First-principles data

[DFT (r2SCAN)] Sr2AgIn2 (C2/m): unscreened plasma energy of free electrons = 2.69 eV, least unscreened plasma energy over polarisations = 1.93 eV, lowest plasmon = 10.05 eV, plasmonic quality −ε1/ε2 at 633 nm = 0.35, sunlight absorbed by an opaque piece = 41 %, daylight through a 10 nm film = 34 %
[DFT (r2SCAN)] SrCaLa2Co (P4/mmm): unscreened plasma energy of free electrons = 2.58 eV, least unscreened plasma energy over polarisations = 2.43 eV, lowest plasmon = 9.70 eV, plasmonic quality −ε1/ε2 at 633 nm = 0.04, sunlight absorbed by an opaque piece = 42 %, daylight through a 10 nm film = 27 %
[DFT (r2SCAN)] Y2Zn7Al (P-4m2): unscreened plasma energy of free electrons = 5.86 eV, least unscreened plasma energy over polarisations = 5.38 eV, lowest plasmon = 13.24 eV, plasmonic quality −ε1/ε2 at 633 nm = 0.23, sunlight absorbed by an opaque piece = 35 %, daylight through a 10 nm film = 34 %
[DFT (r2SCAN)] ScMg2Ag (Cmcm): unscreened plasma energy of free electrons = 3.72 eV, least unscreened plasma energy over polarisations = 3.65 eV, lowest plasmon = 10.89 eV, plasmonic quality −ε1/ε2 at 633 nm = 0.87, sunlight absorbed by an opaque piece = 34 %, daylight through a 10 nm film = 35 %
[DFT (r2SCAN)] Nb5VSb2 (P-4m2): unscreened plasma energy of free electrons = 2.25 eV, least unscreened plasma energy over polarisations = 2.14 eV, lowest plasmon = 20.10 eV, sunlight absorbed by an opaque piece = 39 %, daylight through a 10 nm film = 15 %, width of hyperbolic range = 0.00 eV
[DFT (r2SCAN)] La5Ge3C (P6_3/mcm): unscreened plasma energy of free electrons = 1.44 eV, least unscreened plasma energy over polarisations = 1.02 eV, lowest plasmon = 12.96 eV, sunlight absorbed by an opaque piece = 53 %, daylight through a 10 nm film = 27 %, width of hyperbolic range = 0.00 eV
[DFT (r2SCAN)] CoPdCu (P4/nmm): unscreened plasma energy of free electrons = 5.69 eV, plasmonic quality −ε1/ε2 at 633 nm = 0.77, sunlight absorbed by an opaque piece = 30 %, daylight through a 10 nm film = 26 %, width of hyperbolic range = 0.00 eV, mean interband ε2 from 800 to 2500 nm = 43
[DFT (r2SCAN)] BaMg2Ag4Zn (R-3m): unscreened plasma energy of free electrons = 5.17 eV, least unscreened plasma energy over polarisations = 3.77 eV, lowest plasmon = 7.79 eV, plasmonic quality −ε1/ε2 at 633 nm = 1.3, sunlight absorbed by an opaque piece = 25 %, daylight through a 10 nm film = 33 %
[r2SCAN+rVV10] Y4SnBi3 (Pm-3m): unscreened plasma energy of free electrons = 3.15 eV, lowest plasmon = 14.73 eV, sunlight absorbed by an opaque piece = 58 %, daylight through a 10 nm film = 42 %, mean interband ε2 from 800 to 2500 nm = 18
[DFT (r2SCAN)] BaPt2SnSb (P2_1/m): unscreened plasma energy of free electrons = 4.48 eV, least unscreened plasma energy over polarisations = 3.71 eV, lowest plasmon = 12.07 eV, plasmonic quality −ε1/ε2 at 633 nm = 0.53, sunlight absorbed by an opaque piece = 43 %, daylight through a 10 nm film = 41 %
[DFT (r2SCAN)] TaNbIrPt (Pmmm): unscreened plasma energy of free electrons = 7.03 eV, least unscreened plasma energy over polarisations = 6.98 eV, lowest plasmon = 13.81 eV, sunlight absorbed by an opaque piece = 38 %, daylight through a 10 nm film = 14 %, width of hyperbolic range = 0.00 eV
[DFT (r2SCAN)] CaZrMn4Si4 (P4/mmm): unscreened plasma energy of free electrons = 2.85 eV, least unscreened plasma energy over polarisations = 2.78 eV, lowest plasmon = 17.77 eV, sunlight absorbed by an opaque piece = 47 %, daylight through a 10 nm film = 25 %, width of hyperbolic range = 0.00 eV